Calculated properties

molybdenum nickel silicide (MoNiSi) (space group P21/m, no. 11)
functional: r²SCAN
⟨V_Bader⟩(Mo): 14.3 Å^3
⟨V_Bader⟩(Ni): 11.4 Å^3
⟨V_Bader⟩(Si): 12.0 Å^3

NaTl2AsI6 (space group R3)
functional: r2SCAN+rVV10
⟨V_Bader⟩(Na): 9.9 Å^3
⟨V_Bader⟩(Tl): 35.4 Å^3
⟨V_Bader⟩(As): 18.2 Å^3
⟨V_Bader⟩(I): 47.7 Å^3

Rb4(O2)Br3 (space group C2/c, no. 15)
functional: r2SCAN+rVV10
⟨V_Bader⟩(Rb): 28.3 Å^3
⟨V_Bader⟩(O): 16.2 Å^3
⟨V_Bader⟩(Br): 46.2 Å^3

ScMg2Au2 intermetallic (space group Pmmn, no. 59)
functional: r²SCAN
⟨V_Bader⟩(Sc): 12.0 Å^3
⟨V_Bader⟩(Mg): 7.4 Å^3
⟨V_Bader⟩(Au): 38.6 Å^3

cubic CaSiO3 perovskite (space group Pm-3m)
functional: r²SCAN
⟨V_Bader⟩(Ca): 10.3 Å^3
⟨V_Bader⟩(Si): 2.5 Å^3
⟨V_Bader⟩(O): 10.9 Å^3

RhAu5Zn6 (space group Immm)
functional: r²SCAN
⟨V_Bader⟩(Rh): 17.4 Å^3
⟨V_Bader⟩(Au): 19.6 Å^3
⟨V_Bader⟩(Zn): 11.1 Å^3

CsEu(SO4)2 (space group P-3, no. 147)
functional: r²SCAN
⟨V_Bader⟩(Cs): 37.0 Å^3
⟨V_Bader⟩(Eu): 15.8 Å^3
⟨V_Bader⟩(S): 3.6 Å^3
⟨V_Bader⟩(O): 18.0 Å^3

strontium cobalt oxide (Sr2CoO4) (space group P21/c, no. 14)
functional: r2SCAN+U
⟨V_Bader⟩(Sr): 16.7 Å^3
⟨V_Bader⟩(Co): 8.8 Å^3
⟨V_Bader⟩(O): 15.5 Å^3

SrBe2F6 (space group C2/c)
functional: r²SCAN
⟨V_Bader⟩(Sr): 16.9 Å^3
⟨V_Bader⟩(Be): 1.3 Å^3
⟨V_Bader⟩(F): 13.9 Å^3

SnGeS4 (space group C2/m)
functional: r2SCAN+rVV10
⟨V_Bader⟩(Sn): 14.0 Å^3
⟨V_Bader⟩(Ge): 11.1 Å^3
⟨V_Bader⟩(S): 25.9 Å^3

molybdenum zinc aluminum carbide (Mo4ZnAlC2) (space group P-6m2, no. 187)
functional: r²SCAN
⟨V_Bader⟩(Mo): 15.0 Å^3
⟨V_Bader⟩(Zn): 15.4 Å^3
⟨V_Bader⟩(Al): 12.4 Å^3
⟨V_Bader⟩(C): 9.0 Å^3

NdCoAl4 (space group Pmma)
functional: r²SCAN
⟨V_Bader⟩(Nd): 20.8 Å^3
⟨V_Bader⟩(Co): 30.4 Å^3
⟨V_Bader⟩(Al): 13.5 Å^3

La4Ru2Ag (space group P1)
functional: r²SCAN
⟨V_Bader⟩(La): 27.0 Å^3
⟨V_Bader⟩(Ru): 28.4 Å^3
⟨V_Bader⟩(Ag): 32.0 Å^3

La4AuSeS2 (space group P2/m, no. 10)
functional: r2SCAN+rVV10
⟨V_Bader⟩(La): 23.0 Å^3
⟨V_Bader⟩(Au): 35.9 Å^3
⟨V_Bader⟩(Se): 32.4 Å^3
⟨V_Bader⟩(S): 28.4 Å^3

Pt2ZnGa3 intermetallic (space group Pmc21, no. 26)
functional: r²SCAN
⟨V_Bader⟩(Pt): 21.1 Å^3
⟨V_Bader⟩(Zn): 12.3 Å^3
⟨V_Bader⟩(Ga): 12.8 Å^3

Tl2ZnMnF6 (space group Fm-3m)
functional: r2SCAN+U
⟨V_Bader⟩(Tl): 24.8 Å^3
⟨V_Bader⟩(Zn): 8.5 Å^3
⟨V_Bader⟩(Mn): 9.7 Å^3
⟨V_Bader⟩(F): 13.1 Å^3

TaNb6Pt intermetallic (space group Amm2, no. 38)
functional: r²SCAN
⟨V_Bader⟩(Ta): 17.2 Å^3
⟨V_Bader⟩(Nb): 16.5 Å^3
⟨V_Bader⟩(Pt): 23.2 Å^3

C17H15BrO2 (space group P21, no. 4)
functional: r2SCAN+rVV10
⟨V_Bader⟩(C): 10.1 Å^3
⟨V_Bader⟩(H): 6.3 Å^3
⟨V_Bader⟩(O): 14.8 Å^3
⟨V_Bader⟩(Br): 36.5 Å^3

mercury indium protactinium iodide (HgIn2PaI6) (space group R3, no. 146)
functional: r2SCAN+rVV10
⟨V_Bader⟩(Hg): 45.9 Å^3
⟨V_Bader⟩(In): 31.1 Å^3
⟨V_Bader⟩(Pa): 22.4 Å^3
⟨V_Bader⟩(I): 52.0 Å^3

barium samarium copper oxide (Ba4Sm2Cu2O9) (space group P-4n2, no. 118)
functional: r2SCAN+U
⟨V_Bader⟩(Ba): 23.8 Å^3
⟨V_Bader⟩(Sm): 15.1 Å^3
⟨V_Bader⟩(Cu): 10.2 Å^3
⟨V_Bader⟩(O): 14.2 Å^3

ordered Rb1.5Li0.5SeO3 (space group P-3m1, no. 164)
functional: r²SCAN
⟨V_Bader⟩(Rb): 25.2 Å^3
⟨V_Bader⟩(Li): 4.1 Å^3
⟨V_Bader⟩(Se): 20.2 Å^3
⟨V_Bader⟩(O): 17.1 Å^3

scandium manganese cobalt boride (ScMnCoB2) (space group I-4m2, no. 119)
functional: r²SCAN
⟨V_Bader⟩(Sc): 9.4 Å^3
⟨V_Bader⟩(Mn): 10.5 Å^3
⟨V_Bader⟩(Co): 11.6 Å^3
⟨V_Bader⟩(B): 10.6 Å^3

TiRuZn intermetallic (space group I4mm, no. 107)
functional: r²SCAN
⟨V_Bader⟩(Ti): 9.7 Å^3
⟨V_Bader⟩(Ru): 19.5 Å^3
⟨V_Bader⟩(Zn): 13.9 Å^3

nickel gallium oxide (space group P4122, no. 91)
functional: r2SCAN+U
⟨V_Bader⟩(Ni): 8.3 Å^3
⟨V_Bader⟩(Ga): 7.8 Å^3
⟨V_Bader⟩(O): 11.7 Å^3